DFT-r2SCAN gives Sc2InO (Cmcm, #63) an occupation n_2p per O atom of 4.9 and a band center ε_2p − E_F of occupied O states of -6.53 eV.
DFT-r2SCAN gives YMg2ZnSn2 (Pmc21, #26) an occupation n_4d per Y atom of 2.3, a band center ε_4d − E_F of occupied Y states of -2.54 eV, an occupation n_3d per Zn atom of 10, a band center ε_3d − E_F of occupied Zn states of -7.84 eV, an occupation n_5s per Sn atom of 1.6 and a band center ε_5s − E_F of occupied Sn states of -8.03 eV.